At the DFT-PBEsol level, Al2ZrO5 in Cmcm shows a conventional cell volume (Z = 4) of 356.3 Å³ and a volume per atom of 11.13 Å³. According to DFT (r2SCAN), Nb3Co6Si2 in Im-3m has a cell volume (44 atoms) of 545.2 Å³ and a volume per atom of 12.39 Å³.